DFT results

BaBi2O6 in P-31m; a model fitted to full electron-phonon transport (PBEsol, on bands fitted to HSE06's); maximum n-type power factor (direction-averaged, from a model fitted to full matrix elements): 2.1 μW/(cm K²)